DFT results

DFT-PBEsol predicts that tetragonal yttrium dialuminide (I4$_1$/amd, no. 141) has a unit cell volume (12 atoms) of 238.1 Å³.
r²SCAN+rVV10 gives rhombohedral SiPCl (R3m, no. 160) a unit cell volume (hexagonal axes, Z = 3) of 203.0 Å³ and a volume per atom of 22.55 Å³.
DFT-HSE06 predicts that monoclinic BiCuO$_2$ (C2/c, no. 15) has a unit cell volume of 294.4 Å³ and a number of formula units Z of 4.
DFT-r2SCAN predicts that tetragonal TaTiAlMo$_5$ (I4mm, no. 107) has a unit cell volume (16 atoms) of 253.5 Å³.
DFT-HSE06 gives α-TeO2 (P41212) a unit cell volume (Z = 4) of 184.4 Å³.
mBEEF gives NbNiSi (P-62m) a unit cell volume (Z = 3) of 118.9 Å³.
DFT-r2SCAN gives γ′-TiNi$_3$ a unit cell volume (4 atoms) of 45.66 Å³.
DFT-r2SCAN predicts that monoclinic Be$_2$Hg$_8$Se$_6$TeS$_3$ (C2, no. 5) has a unit cell volume of 1054 Å³ and a number of atoms in the cell of 40.
r²SCAN+rVV10 gives KGaTe2 (Cc) a unit cell volume of 2237 Å³ and a number of formula units Z of 16.
DFT-HSE06 predicts that monoclinic Pb$_3$ZrO$_8$ (P2/c, no. 13) has a unit cell volume (24 atoms) of 317.5 Å³.
CHGNet 0.3.0 (machine-learned potential) gives tetragonal hafnium silicate (I4$_1$/amd, no. 141) a unit cell volume (Z = 4) of 263.7 Å³ and a volume per atom of 10.99 Å³.
PET-OMat-S (machine-learned potential) predicts that Ti6AuAs2 (P-62m) has a unit cell volume (9 atoms) of 151.1 Å³.
DFT-HSE06 gives NaGaO2 (R-3m) a unit cell volume (hexagonal axes, Z = 3) of 147.2 Å³.
MACE-MPA-0 (machine-learned potential) gives Zn4O3Te (I-42m) a unit cell volume (16 atoms) of 246.4 Å³.
DFT (LDA) predicts that tetragonal RbLiBr$_2$ (P4/nmm, no. 129) has a unit cell volume of 223.1 Å³ and a number of formula units Z of 2.
RPBE predicts that cubic hafnium(IV) nitride (I-43d, no. 220) has a unit cell volume of 312.8 Å³ and a number of formula units Z of 4.
GFN1-xTB (tight binding) gives Co4NiSi10 (R-3m) a unit cell volume (hexagonal axes) of 623.8 Å³ and a number of atoms in the cell of 45.
r²SCAN+D4 predicts that BiSbTeSe2 (R3m) has a unit cell volume (hexagonal axes, 15 atoms) of 453.2 Å³.
DFT-r2SCAN predicts that tetragonal K$_2$AlInTe$_4$ (I-42m, no. 121) has a unit cell volume of 544.7 Å³, a number of formula units Z of 2 and a volume per atom of 34.04 Å³.
DFT (LDA) gives B2 YRh (Pm-3m, no. 221) a unit cell volume of 37.62 Å³ and a number of formula units Z of 1.
DFT-r2SCAN predicts that cubic Ca$_3$Pd$_4$Sn$_4$ (I-43m, no. 217) has a unit cell volume (22 atoms) of 532.2 Å³.
optB88-vdW predicts that B6P (R-3m) has a unit cell volume (hexagonal axes, 42 atoms) of 367.4 Å³.
r²SCAN+rVV10 predicts that triclinic ZnHPO$_4$·H$_2$O (P1, no. 1) has a unit cell volume (10 atoms) of 90.40 Å³.
HSE12 predicts that BeCu2SiS4 (I-42m) has a unit cell volume of 268.0 Å³ and a number of formula units Z of 2.
DFT-PBEsol predicts that monoclinic Ta$_2$Fe$_2$MoNi (C2/m, no. 12) has a unit cell volume of 161.2 Å³ and a number of atoms in the cell of 12.
DFT-PBEsol gives MgAu2Bi (P4/mmm) a unit cell volume (Z = 1) of 81.27 Å³.
r²SCAN+rVV10 predicts that monoclinic Rb$_2$Ag$_2$PaTe$_4$ (C2/m, no. 12) has a unit cell volume of 600.8 Å³ and a number of formula units Z of 2.
rVV10 gives cubic HfIr$_7$ (Fm-3m, no. 225) a unit cell volume of 493.0 Å³ and a number of atoms in the cell of 32.
PET-OMat-S (machine-learned potential) predicts that Ga5SiTe4 (I4/m) has a unit cell volume (20 atoms) of 546.4 Å³.
DFT-r2SCAN predicts that Ca2ZnSnN (P4/mmm) has a unit cell volume (5 atoms) of 102.4 Å³ and a volume per atom of 20.48 Å³.
DFT-PBE predicts that Zn5S2Se2Te (R3m) has a unit cell volume (hexagonal axes) of 699.8 Å³, a number of atoms in the cell of 30 and a volume per atom of 23.33 Å³.
DFT-r2SCAN predicts that hexagonal CaYPd$_4$In$_2$ (P-6m2, no. 187) has a unit cell volume of 163.4 Å³ and a number of formula units Z of 1.